## Sc6As2PSe3 (space group C2/m)
SG4 results
unit-cell volume: 464.5 Å³
number of atoms in the cell: 24

## Cd4SSe3 (space group Pmm2)
r2SCAN results
cell volume V: 224.0 Å³
number of formula units Z: 1

## YHfCoAs2 (space group P6_3mc)
r2SCAN results
conventional cell volume (10 atoms): 187.1 Å³
volume per atom: 18.71 Å³

## CrNi7 (space group P4/mmm)
r2SCAN results
remark: doubtful
volume of the unit cell: 86.45 Å³
number of formula units Z: 1

## MgSi2B12 (space group Cmc2_1)
r2SCAN results
unit cell volume: 564.6 Å³
number of formula units Z: 4

## Hf4C3Si (space group P63/mmc)
PET-MAD-S 1.6 (machine-learned potential) results
unit cell volume (Z = 2): 224.7 Å³

## In2PdNi (space group P4/mmm)
rev-vdW-DF2 results
volume of the unit cell: 66.32 Å³
number of atoms in the cell: 4
volume per atom: 16.58 Å³

## Cs2Li2Cd2Te3Se (space group C2)
PET-OMat-S (machine-learned potential) results
cell volume V: 680.4 Å³
number of formula units Z: 2

## Sc4Au3Sn (space group C2/m)
PBEsol results
conventional cell volume (16 atoms): 314.3 Å³
volume per atom: 19.64 Å³

## Cu2GaAlTe4 (space group C2)
r2SCAN+rVV10 results
unit cell volume: 862.7 Å³
number of formula units Z: 4

## VSi15(CN2)8N16 (space group P1)
r2SCAN results
unit cell volume: 733.6 Å³
number of formula units Z: 1
volume per atom: 13.10 Å³

## LaNi (space group Cmcm)
PET-MAD-S 1.6 (machine-learned potential) results
unit-cell volume (8 atoms): 178.0 Å³
volume per atom: 22.24 Å³

## W3GeV5 (space group Fmm2)
PBE results
conventional cell volume (Z = 4): 520.7 Å³
volume per atom: 14.46 Å³

## Fe2CrSi (space group Fm-3m)
r2SCAN results
volume of the conventional unit cell: 173.1 Å³
number of formula units Z: 4

## CeU3B3C5 (space group Pmm2)
SevenNet-0 (machine-learned potential) results
cell volume V (Z = 1): 143.7 Å³

## Zn3P2S8 (space group P-3m1)
r2SCAN results
volume of the conventional unit cell (Z = 1): 282.4 Å³

## Ti3C2Cl (space group P-3m1)
PBEsol results
cell volume: 72.42 Å³
number of formula units Z: 1

## ordered Sn0.25Ge0.75 (space group P-4m2)
GFN1-xTB (tight binding) results
unit-cell volume (4 atoms): 104.3 Å³
volume per atom: 26.07 Å³

## Cs2LaAgI6 (space group P-3m1)
optB88-vdW results
unit cell volume: 440.6 Å³
number of formula units Z: 1

## ordered Mg0.2Cd0.8O (space group I4/mmm)
HSE06 results
unit cell volume: 248.6 Å³
number of atoms in the cell: 20

## C7H10O6 (space group P2_1)
r2SCAN+rVV10 results
volume of the conventional unit cell: 375.8 Å³
number of atoms in the cell: 46
volume per atom: 8.170 Å³

## Y2B (space group R-3m)
LDA results
cell volume V (hexagonal axes, 9 atoms): 209.2 Å³

## AuScBrI3 (space group P1)
PET-OMat-S+D3(BJ) (machine-learned potential) results
unit cell volume (6 atoms): 224.9 Å³
volume per atom: 37.48 Å³

## K (space group Im-3m)
r2SCAN+rVV10 results
unit cell volume: 149.2 Å³
number of atoms in the cell: 2
volume per atom: 74.62 Å³